DFT results

Calculations on Hg7 S6 Te1 (R3̄m, No. 166) with DFT-r2SCAN yield a unit cell volume (hexagonal axes) of 930.0 Å³ and a number of atoms in the cell of 42.